| compound | symmetry | case | functional | remark | result |
|---|---|---|---|---|---|
| AuAl | P2_13 | cell parameters taken from PdAl | DFT (PBEsol) | without LO-TO splitting | highest zone-center phonon 344 cm⁻¹ |
| Mg2Sn2AsP3 | C2 | temperature: 300 | hybrid DFT (HSE06) | - | lattice thermal conductivity along c at 300 K by the Boltzmann equation in HSE06 15.05 W/(m K) |
| NbZn2In | P4/mmm | - | optB88-vdW | - | formation energy -0.08 eV per atom |
| Cs2SiAs2 | Ibam | hole carriers | r2SCAN + spin-orbit coupling | - | highest power factor over relaxation time (300 K) 4.4 ×10¹⁰ W/(m K² s); highest power factor over relaxation time (600 K) 13 ×10¹⁰ W/(m K² s); highest power factor over relaxation time (900 K) 18 ×10¹⁰ W/(m K² s) |